Ba3O(OH)4 in P-3m1, No. 164
functional: optB86b-vdW
magnetic moment: 0.00 μB per formula unit

GdPdSb in F-43m, No. 216
functional: DFT-r2SCAN
remark: another spin order may be lower
magnetic moment: 7.00 μB per formula unit

Mn5Ga3Al2 in C2/m, No. 12
functional: DFT-PBEsol
remark: another spin order may be lower
magnetic moment: 12.16 μB per formula unit

vanadium(II) bromide in P-3m1, No. 164
functional: r2SCANh
remark: not the ground state
magnetic moment: 3.0 μB per formula unit